Calculated properties

| Compound | Space group | Theory | Result |
|---|---|---|---|
| monoclinic MnGeO$_{3}$ | - | Boltzmann equation in the hybrid HSE06 | κ$_{C}$/(κ$_{P}$ + κ$_{C}$) at 300 K (phonon BTE, HSE06) 11.09 %; mean relative phonon linewidth at 300 K (HSE06) 2.4 % |
| ordered Ga$_{0.75}$Al$_{0.25}$P | #215 | Boltzmann equation in the hybrid HSE06 | κ$_{C}$/(κ$_{P}$ + κ$_{C}$) at 300 K (phonon BTE, HSE06) 0.34 %; ratio of maximum to minimum directional lattice thermal conductivity at 300 K from the Boltzmann transport equation with HSE06 1.00; κ$_{L}$ along the lowest-κ direction at 300 K (HSE06, BTE) 62.15 W/(m K); average fractional linewidth Γ/ω at T = 300 K from the HSE06 phonon BTE 0.56 %; HSE06 lattice thermal conductivity κ$_{lat}$ at 300 K, averaged over x, y and z 62.15 W/(m K) |